[r²SCAN] ordered Ba0.5Ca0.5Sn (#63): N(EF) with SOC = 0.31 per eV per atom
[r²SCAN+rVV10] TiNpCsTe5 (#51): N(EF) with SOC = 0.34 per eV per atom
[r²SCAN+rVV10] Y2PIBr (#156): N(EF) with SOC = 0.27 per eV per atom
[r²SCAN] MnYb2H6 (#225): N(EF) with SOC = 1.12 per eV per atom
[r²SCAN] Ag2Au (Cmcm): N(EF) with SOC = 0.28 per eV per atom
[r²SCAN] La2ScRhPd2Sn3 (Amm2): N(EF) with SOC = 0.43 per eV per atom
[r²SCAN] WCe2C2 (#136): N(EF) with SOC = 1.02 per eV per atom
[r²SCAN+rVV10] AuBa2Se (#59): N(EF) with SOC = 0.52 per eV per atom
[r²SCAN] Ru2W3V4 (#164): N(EF) with SOC = 0.58 per eV per atom, cohesion energy calculated with SO coupling = 6.13 eV/atom
[r²SCAN+rVV10] TiNiTe2 (#64): N(EF) with SOC = 0.26 per eV per atom
[r²SCAN] Sn2Pt7Sr3 (#166): N(EF) with SOC = 0.35 per eV per atom
[r²SCAN] PtRhNiW (#119): N(EF) with SOC = 0.54 per eV per atom, cohesion energy calculated with SO coupling = 5.89 eV/atom
[r²SCAN] Cu2Y5Sb (#140): N(EF) with SOC = 0.88 per eV per atom
[r²SCAN] Sc6RuPt5 (Cmmm): N(EF) with SOC = 0.56 per eV per atom, cohesion energy calculated with SO coupling = 5.84 eV/atom
[r²SCAN+rVV10] TaSe (#166): N(EF) with SOC = 0.36 per eV per atom
[r²SCAN] HgCaSi (#63): N(EF) with SOC = 0.32 per eV per atom